Simulation summary

tetragonal RuBaGe [P4/nmm] by r²SCAN+rVV10 (remark: metallic, and in good metals electrons carry most of the heat) -> B/G 1.53, longitudinal elastic wave velocity (vl) 2.98 km s⁻¹, transverse acoustic velocity 1.76 km s⁻¹, average sound velocity 1.95 km s⁻¹, Debye temperature θD 198 K, κL,min 0.42 W/(m·K)
tetragonal RhRuZrMg [P4mm] by r²SCAN -> unscreened free-electron (Drude) plasma energy 4.99 eV, lowest principal unscreened plasma frequency 4.87 eV, lowest bulk plasmon energy 12.78 eV, solar absorptance of an opaque sample 43 %, luminous transmittance of a 10 nm thick film 28 %, hyperbolic bandwidth 0.00 eV
rhombohedral PtIrRh2La6 [R3] by r²SCAN -> average Bader volume of La 28.1 Å³, average Bader volume of Rh 32.1 Å³, average Bader volume of Ir 34.3 Å³, average Bader volume of Pt 34.6 Å³
cubic In4PdRh3 [Im-3m] by r²SCAN+rVV10 -> D_calc 11.01 g cm⁻³, E_hull (compound itself excluded from the hull) 18 meV per atom, atomization energy per atom 4.59 eV/atom, total DOS at the Fermi energy 0.63 per eV per atom
Ag (001)–Sc2Si2O7 (110) interface by r²SCAN+rVV10 -> interfacial separation 2.31 angstrom
C6H8CuN10O2 [P21/c] by r²SCAN+rVV10 -> electron effective mass m* 15.00 m₀
orthorhombic SnZn5La6 [Cmmm] by r²SCAN -> ρλ figure of merit along the worst transport axis 25.9 ×10⁻¹⁶ Ω m²
zinc-blende TlP, (331) surface plane by r²SCAN -> E_surf 0.41 J m-2
rhombohedral TcSr3LiO6 [R-3c] by r²SCAN shifted to the HSE06 gap -> refractive index at 589 nm (E ⊥ c) 1.73, refractive index nc at 589 nm 0.18
Ba2GeS4 [Pnma], Sb on Ge's site by r²SCAN+rVV10 with HSE06 band edges (remark: The perfect crystal gains by a distortion that a defect or a carrier set off in another calculation, so it is probably unstable at 0 K, and these numbers are for the undistorted form) -> ZPL for capture of a valence-band hole (initial charge state 0) 1.97 eV, ΔEb (classical, nonradiative hole capture, q = 0) 0.01 eV
Hf3Ti3In2 [Pmmm] by r²SCAN -> average Hf Bader charge 0.35 e, average Ti Bader charge 0.60 e, average In Bader charge -1.43 e
orthorhombic ZnRh2Zr2 [Immm] by r²SCAN -> N(EF) 0.82 per eV per atom
orthorhombic In4RuBa [Pmma] by r²SCAN -> formation enthalpy -0.35 eV/atom
hexagonal NiSc2 [P-62m] by r²SCAN -> ε″ (interband, 3 eV) 19, ε″ (interband, 5 eV) 5.8
cubic RhNi8Te8 [Fm-3m] by r²SCAN -> C_abs/V of a small sphere in water (400–700 nm) 24 μm²/μm³, C_abs/V of a small sphere in water (700–1350 nm) 7.1 μm²/μm³
monoclinic AlInTl2Se4 [C2] by r²SCAN+rVV10 -> valence-band hole effective mass at an angle of 18° to the reciprocal axis a* 0.52 m₀, hole effective mass at 18° from the c axis 0.77 m₀, effective mass of holes in the b direction 0.85 m₀